Computed values

Q: What does DFT (PBEsol) give for Mg5SnSe4Te2 in Pmm2?
A: The unit cell volume is 284.1 Å³ and the number of formula units Z is 1.

Task: estimate the DFT (PBE) result for FeNiGe2 in Pmc21.
Answer: cell volume V 108.9 Å³ and number of formula units Z 2

Task: estimate the PBE+D3(BJ) result for bismuth telluride in R-3m.
Answer: volume of the unit cell (hexagonal axes, Z = 3) 501.4 Å³ and volume per atom 33.42 Å³

Task: estimate the DFT (r2SCAN) result for intermetallic ZrCoPd2 in P3m1.
Answer: volume of the conventional unit cell (24 atoms) 361.0 Å³

Q: What does DFT (r2SCAN) give for Li2BeTeBr2 in P3m1?
A: The cell volume (12 atoms) is 289.1 Å³.

Task: estimate the PBE+D3(BJ) result for HfZrBr4Cl4 in P2.
Answer: volume of the conventional unit cell (10 atoms) 300.5 Å³ and volume per atom 30.05 Å³

Task: estimate the DFT (r2SCAN) result for cobalt chromium oxide (Co4Cr2O9) in P-3c1.
Answer: unit cell volume 264.3 Å³ and number of atoms in the cell 30

Task: estimate the r2SCAN+rVV10 result for AgSe6Cl2 in P-1.
Answer: unit cell volume 227.6 Å³, number of atoms in the cell 9 and volume per atom 25.29 Å³

Task: estimate the SevenNet-l3i5 (machine-learned potential) result for PbSiCSn in P3m1.
Answer: cell volume V 90.70 Å³ and number of atoms in the cell 4

Q: What does DFT (r2SCAN) give for intermetallic Ca2AuGa4Al3 in P-4m2?
A: The unit-cell volume is 199.1 Å³ and the number of formula units Z is 1.

Task: estimate the hybrid DFT (HSE06) result for intermetallic Eu2Pd3 in Immm.
Answer: volume of the unit cell (Z = 2) 230.2 Å³

Task: estimate the SevenNet-l3i5 (machine-learned potential) result for cobalt copper indium antimonide (Co3CuInSb) in P3m1.
Answer: conventional cell volume 83.96 Å³, number of atoms in the cell 6 and volume per atom 13.99 Å³